compound, space group, method, remark, result
tetragonal Ac4GeS3, I4/mmm, r2SCAN, -, total magnetic moment 0.00 μB/formula unit
rutile O2V, P42/mnm, PBEsol+SOC, -, magnetic moment 1.00 μB per formula unit
orthorhombic GeRh5Ta2, Pbam, revTPSS, -, magnetic moment 0.00 μB/formula unit
tetragonal Al4Fe5Ga, P4/mmm, r2SCAN, -, total magnetization 0.00 μB per formula unit
Na2CeYO4, P2/m, r2SCAN+U, -, magnetic moment 0.00 μB per formula unit
monoclinic O19Sr7W4, C2/m, r2SCANh, -, total magnetic moment 0.00 μB/formula unit
monoclinic O11Ta2W2, C2/m, r2SCAN+rVV10, -, magnetic moment per formula unit 0.00 μB
triclinic As2Cs2Li2Mn2Ni3O14, P-1, r2SCAN+U+rVV10, the magnetic order is undecided, magnetic moment 8.0 μB/formula unit